Computed values

1. BaCu₂F₈ [I422]: r²SCAN E_hull 90 meV per atom, cohesive energy per atom 3.84 eV/atom, density 3.87 g/cc
2. C₂₄H₂₈O₁₁S₂ [C2]: r²SCAN+rVV10 E_hull 218 meV per atom, cohesive energy per atom 4.78 eV/atom, density 1.48 g/cc
3. SrCaMgAsP [Cmc21]: r²SCAN+rVV10 E_hull 1 meV per atom, cohesive energy per atom 3.80 eV/atom, density 3.34 g/cc
4. Ca₂O₄Sn [Pbam]: r²SCAN E_hull 0.0 meV per atom, cohesive energy per atom 5.42 eV/atom, density 4.79 g/cc, formation energy per atom including spin-orbit coupling -2.728 eV/atom
5. CeO₄Pu [R3̄m]: r²SCAN+U E_hull 0.0 meV per atom, density 9.33 g/cc
6. BiLuO₄ [I4₁/a]: r²SCAN E_hull 7 meV per atom, cohesive energy per atom 5.17 eV/atom, density 9.75 g/cc, formation energy per atom including spin-orbit coupling -2.098 eV/atom
7. Br₇Rb₃Th [Cm]: r²SCAN+rVV10 E_hull 52 meV per atom, cohesive energy per atom 3.73 eV/atom, density 4.05 g/cc, formation energy per atom including spin-orbit coupling -1.976 eV/atom
8. CuS₃ScSn [Pnma]: r²SCAN E_hull 52 meV per atom, cohesive energy per atom 4.45 eV/atom, density 4.55 g/cc, formation energy per atom including spin-orbit coupling -1.101 eV/atom
9. Cs2CaPuI6 [Fm-3m]: r²SCAN+rVV10 E_hull 53 meV per atom, cohesive energy per atom 3.28 eV/atom, density 4.58 g/cc
10. Suzuki-type Cl₈FeNa₆: r²SCAN+U E_hull 0.0 meV per atom, density 2.29 g/cc
11. Sc₂Se₆Tl₃Y [C2/m]: r²SCAN+rVV10 E_hull 6 meV per atom, cohesive energy per atom 4.51 eV/atom, density 6.58 g/cc, formation energy per atom including spin-orbit coupling -1.464 eV/atom
12. AcLa₄N₅ [Immm]: r²SCAN E_hull 18 meV per atom, cohesive energy per atom 5.78 eV/atom, density 7.39 g/cc, formation energy per atom including spin-orbit coupling -1.466 eV/atom